Task: estimate the r²SCAN+rVV10 result for C₁₃H₁₄FIN₂ [P-1, #2].
Answer: unit cell volume 623.1 Å³ and number of formula units Z 2

Q: What does r²SCAN+rVV10 give for Pd₅TlTe₂ [I4/mmm, #139]?
A: The unit cell volume (Z = 2) is 315.2 Å³.

Task: estimate the revPBE+D3 result for NaI [Fm-3m, #225].
Answer: unit cell volume 254.8 Å³, number of formula units Z 4 and volume per atom 31.85 Å³

Q: What does HSE06 give for Ta2V2WCr [P4mm]?
A: The unit cell volume is 89.32 Å³ and the number of atoms in the cell is 6.

Task: estimate the HSE06 result for LaCu₂Ga₂ [P4/nmm, #129].
Answer: unit cell volume (Z = 2) 186.9 Å³

Task: estimate the PET-OMat-S (machine-learned potential) result for TiTaCo₃Cu [R3m, #160].
Answer: unit cell volume (hexagonal axes) 228.8 Å³, number of atoms in the cell 18 and volume per atom 12.71 Å³

Q: What does SCC-DFTB (tight binding) give for Si-II?
A: The unit cell volume (4 atoms) is 66.40 Å³.

Q: What does PET-OMat-S (machine-learned potential) give for Co₂Ag₃Cu₁₁ [P3m1, #156]?
A: The unit cell volume (Z = 1) is 207.3 Å³.

Q: What does vdW-DF3-opt2 give for Nb2W5 [R-3m]?
A: The unit cell volume (hexagonal axes, 21 atoms) is 342.7 Å³ and the volume per atom is 16.32 Å³.

Q: What does PET-OMat-S (machine-learned potential) give for YNi4Ge [Cmmm]?
A: The unit cell volume is 168.4 Å³ and the number of formula units Z is 2.

Task: estimate the PBEsol result for KLiSe₂ [P6₃/mmc, #194].
Answer: unit cell volume 204.4 Å³ and number of atoms in the cell 8

Q: What does r²SCAN+rVV10 give for MgInF3 [Pm-3m]?
A: The unit cell volume is 66.60 Å³ and the number of formula units Z is 1.

Q: What does r²SCAN+rVV10 give for In₂SiS₅ [Cmc2₁, #36]?
A: The unit cell volume (32 atoms) is 775.4 Å³.

Task: estimate the r2SCAN result for AgSbH4F2 [I4/mmm].
Answer: unit cell volume (Z = 2) 235.9 Å³

Task: estimate the revPBE result for LaLuO3 [P3m1].
Answer: unit cell volume 76.33 Å³ and number of atoms in the cell 5

Task: estimate the r2SCAN result for Gd₂Pt₂Pb [P4/mbm, #127].
Answer: unit cell volume 229.5 Å³ and number of atoms in the cell 10

Q: What does r2SCAN give for BaCaAu₅Si₂ [P4/mmm, #123]?
A: The unit cell volume (Z = 1) is 218.1 Å³.

Task: estimate the SevenNet-0 (machine-learned potential) result for Mg₄SiGeO₈ [Pmc2₁, #26].
Answer: unit cell volume 308.2 Å³ and number of formula units Z 2

Task: estimate the PBEsol result for B2 PdCu.
Answer: unit cell volume 26.01 Å³, number of formula units Z 1 and volume per atom 13.01 Å³

Q: What does r2SCAN give for Cr4Al23 [P63/mmc]?
A: The unit cell volume is 820.7 Å³, the number of formula units Z is 2 and the volume per atom is 15.20 Å³.

Task: estimate the HSE06 result for CrVO₃ [R3c, #161].
Answer: unit cell volume (hexagonal axes, Z = 6) 294.9 Å³ and volume per atom 9.830 Å³

Q: What does AM05 give for In₃AsS₃ [Cm, #8]?
A: The unit cell volume is 398.4 Å³, the number of formula units Z is 2 and the volume per atom is 28.46 Å³.

Q: What does PBEsol give for LaFeO₃ [R-3c, #167]?
A: The unit cell volume (hexagonal axes) is 334.5 Å³ and the number of formula units Z is 6.

Task: estimate the PBEsol result for InAlAs₂ [P3m1, #156].
Answer: unit cell volume 407.4 Å³ and number of atoms in the cell 16

Task: estimate the PET-OMat-S (machine-learned potential) result for Hf₂TiN₂ [C2/m, #12].
Answer: unit cell volume 263.0 Å³ and number of formula units Z 4

Task: estimate the AM05 result for IrZn₆ [Fm-3m, #225].
Answer: unit cell volume (28 atoms) 414.1 Å³

Task: estimate the r2SCAN result for Cu₃AsSe₄ [Pmn2₁, #31].
Answer: unit cell volume (16 atoms) 341.5 Å³ and volume per atom 21.34 Å³

Task: estimate the r2SCAN result for MnIr₅Zn₃Sn [R3m, #160].
Answer: unit cell volume (hexagonal axes) 428.4 Å³ and number of formula units Z 3

Task: estimate the PBEsol result for Co₅Ga [C2/m, #12].
Answer: unit cell volume 129.4 Å³ and number of formula units Z 2

Task: estimate the SCAN result for Ti3AlC2 [P63/mmc].
Answer: unit cell volume 151.2 Å³, number of atoms in the cell 12 and volume per atom 12.60 Å³

Task: estimate the BLYP result for Rb4KAgTe2H2 [I4/mmm].
Answer: unit cell volume 699.1 Å³ and number of atoms in the cell 20

Q: What does MACE-MPA-0 (machine-learned potential) give for Nb₄InC₂Bi [P-6m2, #187]?
A: The unit cell volume (Z = 1) is 131.1 Å³ and the volume per atom is 16.38 Å³.